We ran DFT-r2SCAN on tetragonal Al3Pd4MgSr2 [#115] and found that its energy above hull is 11 meV/atom, its cohesive energy is 3.98 eV/atom, its states at Fermi level is 0.44 per eV per atom, its unenhanced Sommerfeld coefficient is 10.3 mJ/(mol K²) and its density is 5.71 g/cm³.
We ran DFT-r2SCAN on tetragonal Al9TaSc2 [#123] and found that its energy above hull is 57 meV/atom, its cohesive energy is 4.41 eV/atom, its states at Fermi level is 0.38 per eV per atom, its unenhanced Sommerfeld coefficient is 10.8 mJ/(mol K²), its density is 4.29 g/cm³ and its formation energy with spin-orbit coupling is -0.385 eV/atom.
When rhombohedral IrAc2Te [#166] is calculated with r2SCAN+rVV10, the energy above hull is 0.0 meV/atom, the cohesive energy is 5.70 eV/atom, the states at Fermi level is 0.58 per eV per atom, the unenhanced Sommerfeld coefficient is 5.52 mJ/(mol K²), the density is 9.72 g/cm³ and the formation energy with spin-orbit coupling is -1.225 eV/atom.
When cubic BiAg4Ca [#216] is calculated with DFT-r2SCAN, the energy above hull is 86 meV/atom, the cohesive energy is 2.88 eV/atom, the states at Fermi level is 0.34 per eV per atom, the unenhanced Sommerfeld coefficient is 4.86 mJ/(mol K²), the density is 8.76 g/cm³ and the formation energy with spin-orbit coupling is -0.232 eV/atom.
We ran DFT-r2SCAN on trigonal In2NbTa3C2 [#156] and found that its energy above hull is 43 meV/atom, its cohesive energy is 6.77 eV/atom, its states at Fermi level is 0.40 per eV per atom, its unenhanced Sommerfeld coefficient is 7.60 mJ/(mol K²), its density is 11.85 g/cm³ and its formation energy with spin-orbit coupling is -0.484 eV/atom.
We ran r2SCAN+U on trigonal Tc2CoKO8 [#147] and found that its energy above hull is 74 meV/atom, its states at Fermi level is 0.41 per eV per atom, its unenhanced Sommerfeld coefficient is 11.5 mJ/(mol K²) and its density is 3.75 g/cm³.
We ran DFT-r2SCAN on monoclinic ZnMg3Sr [#11] and found that its energy above hull is 44 meV/atom, its cohesive energy is 1.77 eV/atom, its states at Fermi level is 0.49 per eV per atom, its unenhanced Sommerfeld coefficient is 5.85 mJ/(mol K²) and its density is 2.90 g/cm³.
When tetragonal PdLaSi [#109] is calculated with DFT-r2SCAN, the energy above hull is 0.0 meV/atom, the cohesive energy is 5.22 eV/atom, the states at Fermi level is 0.57 per eV per atom, the unenhanced Sommerfeld coefficient is 4.05 mJ/(mol K²) and the density is 6.75 g/cm³.
We ran DFT-r2SCAN on cubic ReEuBa2O6 [#225] and found that its energy above hull is 0.0 meV/atom, its cohesive energy is 5.84 eV/atom, its states at Fermi level is 0.46 per eV per atom, its unenhanced Sommerfeld coefficient is 10.9 mJ/(mol K²), its density is 7.66 g/cm³ and its formation energy with spin-orbit coupling is -2.759 eV/atom.
When orthorhombic ThMnKS3 [#63] is calculated with r2SCAN+rVV10, the energy above hull is 82 meV/atom, the cohesive energy is 5.01 eV/atom, the states at Fermi level is 0.20 per eV per atom, the unenhanced Sommerfeld coefficient is 2.88 mJ/(mol K²), the density is 4.64 g/cm³ and the formation energy with spin-orbit coupling is -1.678 eV/atom.
When monoclinic InAg2Ba2 [#12] is calculated with DFT-r2SCAN, the energy above hull is 64 meV/atom, the cohesive energy is 2.79 eV/atom, the states at Fermi level is 0.53 per eV per atom, the unenhanced Sommerfeld coefficient is 6.20 mJ/(mol K²) and the density is 6.08 g/cm³.
When tetragonal Ni4Co11 [#136] is calculated with DFT-r2SCAN, the energy above hull is 84 meV/atom, the cohesive energy is 4.64 eV/atom, the states at Fermi level is 0.85 per eV per atom, the unenhanced Sommerfeld coefficient is 30.0 mJ/(mol K²) and the density is 9.03 g/cm³.